YSH (P63/mmc) by SCAN0 → calculated energy band gap 3.91 eV
CrNb<sub>2</sub>O<sub>6</sub> (No. 136) by HSE06 hybrid DFT → calculated energy band gap 1.02 eV
Cs2PbCl2At2 (I4/mmm) by LDA+SOC → calculated energy band gap 1.28 eV
Mg<sub>2</sub>TaPt<sub>3</sub>Sb<sub>3</sub> (No. 9) by r2SCAN meta-GGA → calculated energy band gap 0.23 eV
MnNi<sub>2</sub>PtN (No. 123) by r2SCAN meta-GGA → calculated energy band gap 0.00 eV
β-cristobalite SiO2 (I-42d), +3% biaxial strain in the (110) plane by DFT (PBEsol) → calculated energy band gap 5.59 eV; vs experimental value: unstrained SiO2 (quartz, P3121): band gap 9.0 eV (approximate)
Na2PbGeSe4 (Cm), +1.5% biaxial strain in the (010) plane by LC-ωPBE → calculated energy band gap 6.75 eV
MgNi<sub>3</sub>B (No. 221) by HSE06 hybrid DFT → calculated energy band gap 0.00 eV
Na<sub>2</sub>PH (No. 63) by r2SCAN meta-GGA → calculated energy band gap 1.91 eV
Cu<sub>2</sub>HgGeTe<sub>2</sub>Se<sub>2</sub> (No. 5) by r2SCAN+rVV10 → calculated energy band gap 0.00 eV
VSn<sub>4</sub>Se<sub>10</sub> (No. 12) by WC → calculated energy band gap 0.00 eV
C18H8N4O2 (P21/c), at 2 GPa by HSE06+D3(BJ) → calculated energy band gap 2.37 eV
CaPd<sub>2</sub>Sn (No. 166) by HSE06 hybrid DFT → calculated energy band gap 0.00 eV
SrLa<sub>2</sub>Te<sub>3</sub> (No. 71) by HSE06 hybrid DFT → calculated energy band gap 0.00 eV
hexagonal barium bromide, +1.5% [1-100] uniaxial strain by TM → calculated energy band gap 3.77 eV
CuAu-ordered GaAlN<sub>2</sub> (No. 115) by DD-r2SCANH → calculated energy band gap 4.78 eV
MgP4 (P21/c) by GW (G0W0 from HSE06) → calculated energy band gap 1.52 eV
Mn<sub>23</sub>FeO<sub>32</sub> (No. 2) by HSE06 hybrid DFT → calculated energy band gap 2.55 eV
NdAuSn (No. 186) by HSE06 hybrid DFT (remark: 4f levels left out) → calculated energy band gap 0.00 eV
Cu<sub>2</sub>ZnSi<sub>0.917</sub>Ge<sub>0.083</sub>Te<sub>4</sub> (No. 121), substitutionally disordered alloy by HSE06 hybrid DFT → calculated energy band gap 0.94 eV
B<sub>3</sub>N<sub>2</sub>P (No. 42), pressurized to 1 GPa by rev-vdW-DF2 (remark: doubtful: the gap is so narrow that the bands may be crossed or inverted) → calculated energy band gap 0.11 eV
Ta<sub>8</sub>Au (No. 139) by HSE06 hybrid DFT → calculated energy band gap 0.00 eV
NaPuSnBr<sub>6</sub> (No. 163) by HSE06 hybrid DFT → calculated energy band gap 2.78 eV
SmYO2Br2 (Imma), +0.5% biaxial strain in the (001) plane by rVV10 → calculated energy band gap 0.00 eV
As<sub>2</sub>SSe<sub>2</sub> (No. 166), -3% (0001) biaxial strain by HSE06+D3(BJ) → calculated energy band gap 0.68 eV; vs experimental value: unstrained As2SSe2 (amorphous): optical gap 1.94 eV
C8H10Br2CdN6O2 (P-1) by HSE06 hybrid DFT → calculated energy band gap 4.53 eV
AgHg2GaS4 (Pmn21) by HSE06 with spin-orbit coupling → calculated energy band gap 1.26 eV
RuIn3 (P42/mnm) by BLYP → calculated energy band gap 0.30 eV
CaCuP<sub>2</sub>O<sub>7</sub> (No. 14) by HSE06 hybrid DFT → calculated energy band gap 4.30 eV
ytterbium oxysulfide (No. 164), pressurized to 3 GPa by HSE06 hybrid DFT (remark: 4f levels left out) → calculated energy band gap 4.23 eV
rock-salt thorium monocarbide by HSE06 hybrid DFT → calculated energy band gap 0.00 eV; vs experimental value: band gap 0 eV (a metal, no gap)
Ti<sub>5</sub>NbCu<sub>6</sub> (No. 71), in the unit cell of Ti<sub>5</sub>NbIr<sub>6</sub> by HSE06 hybrid DFT → calculated energy band gap 0.00 eV